Simulation summary

With PET-MAD, in a cluster expansion on structures that the potential relaxed and DFT didn't, we obtain for Bi₂PdZr₃Hf₃ (P6̄2m) (pair: Hf Zr) a disordering temperature by a learned potential's cluster expansion of 1290 K, a share of antisites at 1000 K by a learned potential's cluster expansion of 14.4 % and an ordering energy by a learned potential's cluster expansion of 52 meV per atom.